Calculated properties

## Cu2FeSiS4 (I-42m, #121)
DFT-r2SCAN results
site-averaged Fe spin moment (incl. induced contributions): 4 μB